DFT results

LaLiIn5 [P4/mmm] / DFT (r2SCAN) / unit-cell volume 178.3 Å³ / number of formula units Z 1 / volume per atom 25.47 Å³
LuIr2B [P6_222] / DFT (PBE) / volume of the unit cell 185.8 Å³ / number of formula units Z 3 / volume per atom 15.48 Å³
Ga2ScInN4 [R3m] / DFT (PBEsol) / unit-cell volume (hexagonal axes) 256.0 Å³ / number of formula units Z 3 / volume per atom 10.67 Å³
Nb5Mo [Cmmm] / DFT (r2SCAN) / unit-cell volume (Z = 2) 210.8 Å³